First-principles data

Fe-Co compound FeCo$_{4}$ [I4/mmm] by r²SCAN => CIE 1976 lightness 76, CIELAB a* -1, colour coordinate b* -3, CIELAB chroma 3
BCY [C2/m] by r²SCAN => CIE 1976 lightness 65, CIELAB a* 6, colour coordinate b* 8, CIELAB chroma 10
zirconium indium tin carbide Zr$_{4}$InSnC$_{2}$ [P$\bar{6}$m2] by r²SCAN => CIE 1976 lightness 75, CIELAB a* -1, colour coordinate b* 3, CIELAB chroma 3
Pd-Cu-Zn compound PdCu$_{3}$Zn$_{4}$ [P4/mmm] by r²SCAN => CIE 1976 lightness 94, CIELAB a* -10, colour coordinate b* 44, CIELAB chroma 45
GeHf$_{4}$N$_{2}$ [Cmcm] by r²SCAN => CIE 1976 lightness 77, CIELAB a* -1, colour coordinate b* 8, CIELAB chroma 8
lanthanum titanium aluminum germanide LaTiAlGe$_{2}$ [I$\bar{4}$m2] by r²SCAN => CIE 1976 lightness 76, CIELAB a* 1, colour coordinate b* 9, CIELAB chroma 9
Nb-Co-Rh-Ga compound NbCoRhGa [F$\bar{4}$3m] by r²SCAN => CIE 1976 lightness 79, CIELAB a* -1, colour coordinate b* 1, CIELAB chroma 2
Ni-Rh-Zn compound Ni$_{2}$RhZn$_{2}$ [C2/m] by r²SCAN => CIE 1976 lightness 82, CIELAB a* 0.00, colour coordinate b* 2, CIELAB chroma 2
NaCl-type mercury polonide by r²SCAN+rVV10 => CIE 1976 lightness 88, CIELAB a* -2, colour coordinate b* -5, CIELAB chroma 5
Ca3MgZn [Cmcm] by r²SCAN => CIE 1976 lightness 81, CIELAB a* 14, colour coordinate b* 13, CIELAB chroma 19
As$_{3}$PS$_{3}$Y$_{8}$ [R$\bar{3}$m] by r²SCAN => CIE 1976 lightness 52, CIELAB a* 2, colour coordinate b* -10, CIELAB chroma 11
V-W compound V$_{3}$W$_{13}$ [Amm2] by r²SCAN => CIE 1976 lightness 79, CIELAB a* 2, colour coordinate b* 2, CIELAB chroma 3
Sc6Ni2Ga [Immm] by r²SCAN => CIE 1976 lightness 78, CIELAB a* 0.00, colour coordinate b* 5, CIELAB chroma 5
zirconium vanadium carbide Zr$_{2}$V$_{2}$C$_{3}$ [C2/m] by r²SCAN => CIE 1976 lightness 76, CIELAB a* -1, colour coordinate b* 5, CIELAB chroma 5
BaIrAl6 [P4/mmm] by r²SCAN => CIE 1976 lightness 75, CIELAB a* -1, colour coordinate b* 0.00, CIELAB chroma 1
BiCu3Ni4O12 [Im-3] by r²SCAN+U => CIE 1976 lightness 60, CIELAB a* 4, colour coordinate b* 1, CIELAB chroma 4
barium indium germanide Ba$_{2}$In$_{3}$Ge [Pmm2] by r²SCAN => CIE 1976 lightness 72, CIELAB a* 8, colour coordinate b* -2, CIELAB chroma 8
MoNiP [P-62m] by r²SCAN => CIE 1976 lightness 76, CIELAB a* 0.00, colour coordinate b* 1, CIELAB chroma 1
Mg-In compound MgIn [P4/mmm] by r²SCAN => CIE 1976 lightness 93, CIELAB a* -1, colour coordinate b* 0.00, CIELAB chroma 2
La-Ru-Sn compound La$_{2}$Ru$_{2}$Sn [C2/c] by r²SCAN => CIE 1976 lightness 79, CIELAB a* 2, colour coordinate b* -1, CIELAB chroma 3
zirconium sulfide Zr$_{5}$S$_{2}$ [C2/c] by r²SCAN => CIE 1976 lightness 80, CIELAB a* 0.00, colour coordinate b* 2, CIELAB chroma 2
Y-Pt-Au-In compound Y$_{3}$Pt$_{2}$AuIn$_{3}$ [P$\bar{6}$2m] by r²SCAN => CIE 1976 lightness 79, CIELAB a* -3, colour coordinate b* 6, CIELAB chroma 7
Ca3ScIn12 [P4/mmm] by r²SCAN => CIE 1976 lightness 92, CIELAB a* 0.00, colour coordinate b* 3, CIELAB chroma 3
platinum silver antimonide PtAgSb [F$\bar{4}$3m] by r²SCAN => CIE 1976 lightness 71, CIELAB a* 26, colour coordinate b* 13, CIELAB chroma 29
Ca2MgN [R-3m] by r²SCAN => CIE 1976 lightness 77, CIELAB a* 7, colour coordinate b* 15, CIELAB chroma 16
ZrAuZn3 [P21/m] by r²SCAN => CIE 1976 lightness 75, CIELAB a* 3, colour coordinate b* -1, CIELAB chroma 4
titanium manganese platinum carbide Ti$_{2}$MnPtC [P4/mmm] by r²SCAN => CIE 1976 lightness 75, CIELAB a* -6, colour coordinate b* 2, CIELAB chroma 6
RbOsIrP2 [I-4m2] by r²SCAN => CIE 1976 lightness 68, CIELAB a* 2, colour coordinate b* -3, CIELAB chroma 4
La2Pt2Ga [Cmmm] by r²SCAN => CIE 1976 lightness 74, CIELAB a* 6, colour coordinate b* 4, CIELAB chroma 7
scandium rhodium aluminum germanide Sc$_{3}$RhAl$_{3}$Ge$_{2}$ [P$\bar{6}$2m] by r²SCAN => CIE 1976 lightness 75, CIELAB a* 1, colour coordinate b* -1, CIELAB chroma 2
As$_{2}$PSc$_{6}$Te$_{3}$ [C2/m] by r²SCAN => CIE 1976 lightness 64, CIELAB a* 1, colour coordinate b* 0.00, CIELAB chroma 1
copper cobalt oxide Cu$_{6}$CoO$_{8}$ [Fm$\bar{3}$m] by r²SCAN+U => CIE 1976 lightness 54, CIELAB a* -10, colour coordinate b* -8, CIELAB chroma 13